Simulation summary

crystal, symmetry, system, method, remark, result
CuRh3Ba4, "Pmm2, orthorhombic", -, DFT (r2SCAN), -, number of electrons in occupied 5p states per Ba atom 6.0; band center ε_5p − EF of occupied Ba states -13.87 eV; number of electrons in occupied 4d states per Rh atom 8.7; band center ε_4d − EF of occupied Rh states -1.89 eV; number of electrons in occupied 3d states per Cu atom 9.8; band center ε_3d − EF of occupied Cu states -2.81 eV
MnNiF6, "R-3, rhombohedral", temperature: 600 K, r²SCAN+U, -, a-axis lattice thermal conductivity of a single 100 nm grain 3.3 W m⁻¹ K⁻¹; b-axis lattice thermal conductivity of a single 100 nm grain 3.3 W m⁻¹ K⁻¹; lattice thermal conductivity along the c axis within a single 100 nm grain 4.5 W m⁻¹ K⁻¹
SrMgCo(PO4)2, P-1, -, r²SCAN+U, -, root-mean-square displacement of oxygen atoms along a at 298 K 0.093 Å; root-mean-square displacement of oxygen atoms along b at 298 K 0.108 Å; rms thermal displacement of O atoms parallel to c at 298 K 0.100 Å
Li/Ga2AsSb(001) metal-semiconductor junction, -, -, DFT (r2SCAN), -, interfacial energy γ -2.38 J m-2
AmLa3O7, "Cmcm, orthorhombic", -, hybrid DFT (HSE06), -, calculated minimum direct energy gap 2.53 eV
GeS, P3m1, at 300 K, r²SCAN+rVV10, -, frequency at which the normalised accumulated lattice thermal conductivity for 100 nm crystallites reaches 50% 72 cm-1; frequency at which the normalised accumulated lattice thermal conductivity for 100 nm crystallites reaches 90% 114 cm-1
GaAgY, "C2/m, monoclinic", -, DFT (r2SCAN), -, unscreened Drude plasma frequency ħω_p 3.98 eV; minimum Drude plasma frequency over polarization directions 3.30 eV; energy of the lowest-lying plasmon 12.82 eV; negative of the ratio of the real to the imaginary part of the permittivity at 633 nm 0.32; solar absorptance of an opaque sample 43 %; visible transmittance T_vis at a film thickness of 10 nm 36 %
OsHo2Ge2, "C2/m, monoclinic", -, DFT (r2SCAN), -, 400–700 nm absorption cross section per volume of a sphere in water in the small-particle limit 12 μm²/μm³; 700–1350 nm absorption cross section per volume of a sphere in water in the small-particle limit 5.0 μm²/μm³
Na2BeSiO4, P21/c, Li on Be's site, r²SCAN with HSE06 band edges, further charges may be stable, ε(0/−) − Ev 2.10 eV; Ec − ε(0/−) 4.42 eV
WSiO4, I41/a, -, r²SCAN+U, -, K0 298 GPa
SbGaSe2Te, "R3m, rhombohedral", -, vdW-DF-cx, doubtful: it includes the strain energy of another functional's geometry, ΔHf -0.26 eV per atom
Zr4Ta2C5, C2/m, -, DFT (r2SCAN), -, calculated band-gap energy 0.00 eV
GaIn3P4, "R-3m, rhombohedral", -, TASK, doubtful, DOS within ~0.2 eV of EF 0.435 states/eV per atom
AgPtBa3, "Cmmm, orthorhombic", -, DFT (r2SCAN), -, average Bader charge of Ba 1.05 e; average Bader charge of Pt -1.81 e; average Bader charge of Ag -1.35 e
YInAl, P-6m2, -, DFT (r2SCAN), -, (ρλ)_max (worst transport axis) 21.4 ×10⁻¹⁶ Ω m²
PdNiSrGe2, "I-4m2, tetragonal", -, DFT (r2SCAN), "metallic, and in good metals electrons carry most of the heat", "B/G ratio 2.14; longitudinal acoustic velocity 4.31 km s⁻¹; transverse elastic wave velocity vt 2.31 km s⁻¹; average acoustic velocity 2.58 km s⁻¹; Debye temperature θD 288 K; κL,min 0.70 W m⁻¹ K⁻¹"